Computed values

Q: What does r2SCAN give for BaSrMgTeO6 (F-43m) (at 300 K)?
A: The frequency below which heat is carried (50%) is 89 cm-1 and the frequency below which heat is carried (90%) is 324 cm-1.